Calculated properties

According to r2SCAN+rVV10, OPaRbS2 in P2_1/m, #11 has a formation energy relative to the convex hull of 56 meV per atom, an atomisation energy per atom of 5.64 eV per atom, a crystallographic density D_x of 4.86 g/cc and a ΔE_f with SOC of -2.314 eV per atom.